[r2SCAN] Ce3NbO4S3 (Pbam, no. 55): conduction-band effective mass along c = 1.2 m_e, electron mass parallel to the a-axis = 2.3 m_e, electron effective mass along the b axis = 6.8 m_e
[r2SCAN] Ba2AuInO4 (P4/mmm, no. 123): in-plane (ab) electron effective mass = 0.50 m_e, conduction-band effective mass along c = 0.49 m_e
[r2SCAN+U] Li2CoW2O8 (P-1, no. 2): electron effective mass at 11° from [101] = 3.9 m_e, m_e* at 10° from the (010) plane normal = 6.6 m_e, electron effective mass at 7° from [10−1] = 31 m_e
[r2SCAN] ordered LiZrIrSn0.5Ge0.5 (P-4m2, no. 115): in-plane (ab) electron effective mass = 1.6 m_e, conduction-band effective mass along c = 2.9 m_e
[r2SCAN] BaTeO3 (Pnma, no. 62): electron effective mass along the b axis = 1.3 m_e, conduction-band effective mass along c = 1.4 m_e, electron mass parallel to the a-axis = 4.2 m_e
[r2SCAN+U] K2NaVOF5 (I4mm, no. 107): in-plane (ab) electron effective mass = 24 m_e, conduction-band effective mass along c = 17 m_e
[r2SCAN+rVV10] C9H13N3O4 (P-1, no. 2): electron mass parallel to the a-axis = 3.0 m_e
[r2SCAN] Gd2O2Te (I4/mmm, no. 139): in-plane (ab) electron effective mass = 1.7 m_e
[r2SCAN+U] Na2MgMnO4 (P2/m, no. 10): electron effective mass along the b axis = 1.0 m_e, electron effective mass at 2° from [101] = 2.1 m_e, electron effective mass at 2° from [10−1] = 14 m_e
[r2SCAN+rVV10] K3PaSn2S6 (C2/m): electron effective mass at 10° from the a axis = 34 m_e, electron effective mass along the b axis = 47 m_e
[r2SCAN+rVV10] Bi2S6O21 (P-1, no. 2): m_e* at 23° from the (010) plane normal = 1.2 m_e, electron effective mass at 19° from [011] = 4.1 m_e, electron effective mass m* along a direction tilted 8° from the reciprocal axis a* = 6.6 m_e
[r2SCAN+U] CsMnF4 (P4/n, no. 85): in-plane (ab) electron effective mass = 4.0 m_e, conduction-band effective mass along c = 3.6 m_e
[r2SCAN+rVV10] Hg2SiTe4 (I-42m, no. 121): in-plane (ab) electron effective mass = 0.11 m_e, conduction-band effective mass along c = 0.40 m_e
[r2SCAN+U] Ba3U2O7 (C2, no. 5): electron effective mass along the b axis = 0.88 m_e, electron effective mass in a direction tilted 5 degrees from the perpendicular to the ab plane = 0.90 m_e, electron effective mass at 5° from the a axis = 1.8 m_e
[r2SCAN] SiO2 (C2/m, no. 12): electron effective mass in a direction tilted 9 degrees from the perpendicular to the ab plane = 0.57 m_e, electron effective mass at 9° from the a axis = 0.60 m_e, electron effective mass along the b axis = 0.69 m_e [lab value: SiO2 (amorphous): electron mass = 0.5 m_e (film, tunnelling effective mass, thermally grown thin oxide, Fowler-Nordheim tunnelling)]
[r2SCAN+U+rVV10] Ti3Br7Cl (Cm, no. 8): electron mass parallel to the a-axis = 1.6 m_e, electron effective mass along the b axis = 8.1 m_e